compound & space group & theory & result \\
\hline
tetragonal MnPt7Si2 & I4/mmm & DFT-PBEsol & unit-cell volume (20 atoms) 300.4 Å³ \\
rhombohedral O8Pt4Sr & R-3m & DFT (r2SCAN) & volume of the unit cell (hexagonal axes, Z = 3) 608.2 Å³ \\
tetragonal In2La3Zn & P4/mmm & optB88-vdW & unit cell volume 175.2 Å³; number of atoms in the cell 6; volume per atom 29.20 Å³ \\
tetragonal Au2PtRh5Zn4 & I4/mmm & DFT (r2SCAN) & unit-cell volume 341.8 Å³; number of atoms in the cell 24 \\